{"compound": "cubic YbTi2Al20", "space_group": "Fd-3m", "method": "r²SCAN", "nearest neighbours (Ti–Al) [Å]": 2.58, "nearest neighbours (Al–Al) [Å]": 2.69, "nearest neighbours (Yb–Al) [Å]": 3.15}
{"compound": "Bi4B6O15", "space_group": "C2/c", "method": "r²SCAN", "nearest neighbours (B–O) [Å]": 1.43, "nearest neighbours (Bi–O) [Å]": 2.21}
{"compound": "W2N3", "space_group": "P63/mmc", "method": "r2SCAN+rVV10", "nearest neighbours (W–N) [Å]": 2.00}
{"compound": "tetragonal Ru2Be3", "space_group": "P4/mbm", "method": "r²SCAN", "nearest neighbours (Be–Be) [Å]": 2.02, "nearest neighbours (Ru–Be) [Å]": 2.22}
{"compound": "tetragonal Y4Ag3Sn", "space_group": "I4/mmm", "method": "r²SCAN", "nearest neighbours (Y–Ag) [Å]": 3.09, "nearest neighbours (Y–Sn) [Å]": 3.21}
{"compound": "monoclinic C10H5F5Fe", "space_group": "P2_1/m", "method": "r2SCAN+rVV10", "nearest neighbours (C–H) [Å]": 1.08, "nearest neighbours (C–F) [Å]": 1.33, "nearest neighbours (Fe–C) [Å]": 1.99}
{"compound": "orthorhombic CsWSbO6", "space_group": "Ima2", "method": "r²SCAN", "nearest neighbours (W–O) [Å]": 1.79, "nearest neighbours (Sb–O) [Å]": 1.95, "nearest neighbours (Cs–O) [Å]": 3.07}
{"compound": "MnRh6SiAs3", "space_group": "P-6m2", "method": "r²SCAN", "nearest neighbours (Rh–As) [Å]": 2.40, "nearest neighbours (Rh–Si) [Å]": 2.47, "nearest neighbours (Mn–As) [Å]": 2.94}
{"compound": "rhombohedral Li2PbSnI6", "space_group": "R3", "method": "r2SCAN+rVV10", "nearest neighbours (Li–I) [Å]": 2.93, "nearest neighbours (Sn–I) [Å]": 3.12, "nearest neighbours (Pb–I) [Å]": 3.20}
{"compound": "triclinic C16H19NO2S", "space_group": "P-1", "method": "r2SCAN+rVV10", "nearest neighbours (H–N) [Å]": 1.02, "nearest neighbours (C–H) [Å]": 1.08, "nearest neighbours (C–C) [Å]": 1.38, "nearest neighbours (O–S) [Å]": 1.44}
{"compound": "monoclinic C19H18FNO", "space_group": "P2_1", "method": "r2SCAN+rVV10", "nearest neighbours (H–N) [Å]": 1.01, "nearest neighbours (C–H) [Å]": 1.08, "nearest neighbours (C–O) [Å]": 1.23, "nearest neighbours (C–C) [Å]": 1.34, "nearest neighbours (C–F) [Å]": 1.44}
{"compound": "quadruple perovskite YCu3Mn4O12", "method": "r2SCAN+U", "nearest neighbours (Mn–O) [Å]": 1.92, "nearest neighbours (Cu–O) [Å]": 1.95, "nearest neighbours (Y–O) [Å]": 2.52}